DFT results

Q: What does DD-RSH-CAM give for the Mo interstitial in zinc-blende CdS (space group F-43m, #216) (remark: further charges may be stable)?
A: The relaxation energy (electron capture at charge +3) is 0.62 eV and the emission width at 300 K (electron capture at charge +3) is 0.44 eV.

Q: What does r2SCAN with HSE06 band edges give for Na on Si's site in zinc-blende GeSi (space group F-43m)?
A: The relaxation energy (hole capture at charge -1) is 0.22 eV, the mean phonon energy (hole capture at charge -1) is 19 meV and the lower bound on the Huang Rhys factor (hole capture at charge -1) is 11.9.